{"compound": "monoclinic Mn₄Na₃Te₆", "space_group": "#12", "method": "r²SCAN+rVV10", "remark": "metallic, and in good metals electrons carry most of the heat", "B/G": 2.20, "longitudinal sound velocity v_L [km/s]": 2.76, "S-wave velocity V_S [km/s]": 1.47, "average sound velocity [km/s]": 1.64, "θ_D [K]": 158, "minimum lattice thermal conductivity κ_min [W/(m K)]": 0.33}
{"compound": "orthorhombic Al₇GaN₈", "space_group": "#65", "system": "-2% biaxial strain in the (001) plane", "method": "DFT (r2SCAN)", "lowest Γ-point phonon frequency excluding acoustic modes (imaginary reported as negative) [cm-1]": 206.1, "direction-averaged lattice contribution to the thermal conductivity at 300 K [W/(m K)]": 47.87, "Tr(κ_L)/3 at 300 K with zero isotopic mass variance [W/(m K)]": 48.20}
{"compound": "monoclinic BIT", "space_group": "#9", "system": "mobile holes (h⁺)", "method": "HSE06 with spin–orbit coupling", "thermopower at 600 K for a doping level of 1e+18 cm⁻³ [uV/K]": 761, "thermopower at 600 K for a doping level of 1e+19 cm⁻³ [uV/K]": 563, "thermopower at 600 K for a doping level of 1e+20 cm⁻³ [uV/K]": 364, "thermopower at 600 K for a doping level of 1e+21 cm⁻³ [uV/K]": 166}
{"compound": "rhombohedral GaMg₃", "space_group": "#166", "system": "neutral Vac_{Mg} defect (site 1 of 2), 32-atom cell, Mg-rich", "method": "DFT (PBEsol)", "E_form [eV]": 0.61}
{"compound": "tetragonal Rb₂AsOF₅", "space_group": "#107", "system": "+1% biaxial strain in the (110) plane", "method": "SevenNet-l3i5 (machine-learned potential)", "volume per atom [Å³ per atom]": 19.2}
{"compound": "rhombohedral ZnThAsN", "space_group": "#166", "method": "r²SCAN shifted to the HSE06 gap", "long-wavelength refractive index": 3.17, "ε_∞": 10.0, "refractive index at 589 nm": 3.59, "optical anisotropy Δn in the long-wavelength limit": 0.117, "589 nm birefringence": 0.126, "absorption threshold for vertical transitions at α = 1 μm⁻¹ [eV]": 1.88}
{"compound": "K2NiF4-type calcium orthosilicate(001) surface", "system": "11.6 Å film", "method": "hybrid DFT (HSE06)", "computed band gap [eV]": 4.16}
{"compound": "rhombohedral CdHgSe₂", "space_group": "#160", "method": "r²SCAN+rVV10", "percent expansion of the a axis for 1% volume expansion": 0.33, "percent change in lattice parameter c per 1% change in volume": 0.34}
{"compound": "NaBH4", "space_group": "P42/nmc", "method": "BLYP", "volume per atom [Å³ per atom]": 9.7}
{"compound": "tetragonal Co₂DySi₂", "space_group": "#139", "method": "DFT (r2SCAN)", "root-mean-square displacement of dysprosium along the c axis at 298 K [Å]": 0.071, "r.m.s. amplitude of thermal vibration of Dy transverse to the c-axis at T = 298 K [Å]": 0.062, "root-mean-square displacement of cobalt along the c axis at 298 K [Å]": 0.064, "r.m.s. amplitude of thermal vibration of Co transverse to the c-axis at T = 298 K [Å]": 0.057, "root-mean-square displacement of silicon along the c axis at 298 K [Å]": 0.065, "r.m.s. amplitude of thermal vibration of Si transverse to the c-axis at T = 298 K [Å]": 0.062}
{"compound": "tetragonal Cu₃Y₂Ca", "space_group": "#123", "method": "DFT (r2SCAN)", "ΔH_f [eV/atom]": -0.15}
{"compound": "Y3PtAu2", "space_group": "P4/mmm", "method": "DFT (r2SCAN)", "Im ε_inter at ħω = 0.5 eV": 60, "Im ε_inter at ħω = 0.75 eV": 30, "Im ε_inter at ħω = 1 eV": 17, "Im ε_inter at ħω = 1.25 eV": 11, "Im ε_inter at ħω = 1.5 eV": 6.7, "Im ε_inter at ħω = 2 eV": 4.3}